{"formula": "orthorhombic ScFe6Ge6", "sg": "No. 63", "case": "57Fe Mössbauer parameters", "xc": "DFT (r2SCAN)", "⟨δ⟩ relative to α-Fe [mm/s]": 0.35}